AlFeY$_{4}$ (No. 12) | r²SCAN | electrons per atom (filled shells, Y 4d): 2.1 | band centre from the Fermi level (filled shells, Y 4d): -1.38 eV | electrons per atom (filled shells, Fe 3d): 6.8 | band centre from the Fermi level (filled shells, Fe 3d): -2.29 eV | electrons per atom (filled shells, Al 3p): 2.6 | band centre from the Fermi level (filled shells, Al 3p): -1.59 eV
NiSrGe$_{2}$Si (No. 107) | r²SCAN | electrons per atom (filled shells, Ni 3d): 8.9 | band centre from the Fermi level (filled shells, Ni 3d): -2.20 eV | electrons per atom (filled shells, Ge 4s): 1.6 | band centre from the Fermi level (filled shells, Ge 4s): -8.38 eV | electrons per atom (filled shells, Ge 4p): 2.9 | band centre from the Fermi level (filled shells, Ge 4p): -3.43 eV